We ran PBEsol, with HSE06's band energies on BaSi7P10 (space group P1) (remark: not converged) and found that its hole transport lifetime τtr is 13 fs, its μ(m*_DOS/m0)^(3/2) for holes is 63 cm²/Vs and its ambipolar mobility is 31.1 cm²/Vs. When zinc-blende InP (space group F-43m) is calculated with PBEsol, with HSE06's band energies, the hole transport lifetime τtr is 69 fs, the μh (best axis, full matrix elements) is 220 cm²/Vs, the abs(S) at nh = 10¹⁸ cm⁻³ (same model) is 440 uV/K, the density of states effective mass m*d of holes from HSE06 bands is 0.87 mₑ, the weighted electron mobility μ(m*_DOS/me)^(3/2) is 140 cm²/Vs and the μ(m*_DOS/m0)^(3/2) for holes is 180 cm²/Vs.